First-principles data

DFT-r2SCAN gives rhombohedral InGaAsP (R3m) a unit cell volume (hexagonal axes) of 291.0 Å³ and a number of formula units Z of 3.
r²SCAN+U gives cubic CaMo2O4 (Fd-3m) a volume of the conventional unit cell of 764.4 Å³ and a number of atoms in the cell of 56.
rVV10 predicts that orthorhombic SnS (Cmc21) has a volume of the conventional unit cell (Z = 4) of 207.7 Å³.
DFT-r2SCAN gives orthorhombic Mn2CoSn3 (Cmmm) a cell volume of 231.1 Å³ and a number of atoms in the cell of 12.
DFT-r2SCAN gives BaRh2 (Fd-3m) a cell volume V (24 atoms) of 496.3 Å³.
r²SCAN+rVV10 gives monoclinic Cs3Ni2O5 (Cm) a cell volume V of 463.2 Å³ and a number of atoms in the cell of 20.
DFT-r2SCAN predicts that orthorhombic Pd3Au2Sn (Cmmm) has a volume of the conventional unit cell (Z = 4) of 400.3 Å³ and a volume per atom of 16.68 Å³.
PET-OMat-S (machine-learned potential) predicts that tetragonal NbNi2Si2 (I4/mmm) has a unit cell volume of 129.9 Å³ and a number of formula units Z of 2.
DFT-HSE06 predicts that tetragonal Ba3Nb2O7 (I4/mmm) has a cell volume of 358.6 Å³ and a number of atoms in the cell of 24.
DFT-r2SCAN gives ThCr2Si2-type HoIr2Si2 a cell volume V of 162.3 Å³, a number of formula units Z of 2 and a volume per atom of 16.23 Å³.
DFT-PBEsol predicts that RbBa2TaO5 (Immm) has a cell volume V (Z = 2) of 314.3 Å³.
DFT-r2SCAN predicts that orthorhombic AlGeBO5 (Pnnm) has a unit cell volume of 310.1 Å³ and a number of formula units Z of 4.
r²SCAN+rVV10 predicts that orthorhombic GaHF4 (Imma) has a unit cell volume (Z = 4) of 220.1 Å³.
PET-OMAD-S (machine-learned potential) gives orthorhombic W5Mo (Cmmm) a unit cell volume (12 atoms) of 187.8 Å³.
optB88-vdW predicts that triclinic Zn2SnGePAs3 (P1) has a volume of the conventional unit cell (8 atoms) of 195.1 Å³ and a volume per atom of 24.39 Å³.
DFT-r2SCAN gives orthorhombic Sc4AlN5 (Pmn21) a volume of the unit cell of 447.6 Å³ and a number of formula units Z of 4.
DFT-r2SCAN gives TiMo4Al (C2/m) a cell volume of 187.5 Å³ and a number of atoms in the cell of 12.
rev-vdW-DF2 predicts that monoclinic BaHfS3 (C2/m) has a conventional cell volume of 506.8 Å³, a number of formula units Z of 4 and a volume per atom of 25.34 Å³.
DFT-r2SCAN predicts that Zr6CN3 (R3) has a conventional cell volume (hexagonal axes, Z = 3) of 441.5 Å³ and a volume per atom of 14.72 Å³.
DFT-r2SCAN predicts that monoclinic Rb2TaO3(OH) (Cm) has a conventional cell volume (Z = 2) of 236.8 Å³.
DFT-HSE06 predicts that tetragonal SrAu2ZnSn (I-4m2) has a volume of the unit cell (Z = 2) of 235.8 Å³.
DFT-r2SCAN gives tetragonal Mg2CdZnTe4 (I-4) a volume of the unit cell of 525.8 Å³ and a number of formula units Z of 2.
PET-MAD-S 1.6 (machine-learned potential) gives rhombohedral In2PAs (R3m) a unit cell volume (hexagonal axes) of 324.5 Å³ and a number of formula units Z of 3.
DFT-r2SCAN gives orthorhombic Sr2Rh2Cu (Immm) a unit cell volume of 221.6 Å³ and a number of formula units Z of 2.
DFT-PBE gives δ-TaN (Fm-3m) a volume of the unit cell (Z = 4) of 86.39 Å³.
HISS predicts that Sc3Co2Zn (P4/mmm) has a cell volume of 104.5 Å³, a number of atoms in the cell of 6 and a volume per atom of 17.42 Å³.
PET-OMAD-S (machine-learned potential) predicts that monoclinic Zr2Ti3N5 (C2/m) has a cell volume of 206.5 Å³ and a number of formula units Z of 2.
DFT-r2SCAN predicts that orthorhombic Cr2SiO4 (Fddd) has a cell volume of 609.8 Å³ and a number of atoms in the cell of 56.
DFT-r2SCAN predicts that orthorhombic MoIr2 (Immm) has a cell volume (6 atoms) of 87.48 Å³.
r²SCAN+rVV10 predicts that HfZnP (P21/m) has a cell volume V of 1317 Å³, a number of atoms in the cell of 78 and a volume per atom of 16.89 Å³.
r²SCAN+rVV10 gives Na2InPaTe4 (P2/m) a unit cell volume of 252.6 Å³ and a number of formula units Z of 1.
DFT-r2SCAN gives orthorhombic HfZr2Co (Cmcm) a conventional cell volume of 314.4 Å³ and a number of atoms in the cell of 16.